Calculated properties

With PBEsol, we obtain for InI (Cmcm) a cell volume (8 atoms) of 275.1 Å³ and a volume per atom of 34.38 Å³.